With DFT-PBEsol, we obtain for sphalerite TeZn a unit-cell volume of 222.5 Å³ and a number of atoms in the cell of 8.